BaCuZn2 [R-3m] was studied in MACE-MPA-0 (machine-learned potential), where its formation energy from the elements equals -0.16 eV atom⁻¹.